DFT results

DFT (r2SCAN) gives amorphous tantalum silicon aluminum oxide (Si/(Ta+Si+Al) = 0.23, Al/(Ta+Si+Al) = 0.08) (remark: a learned potential made the glass) a static dielectric constant of 12.010.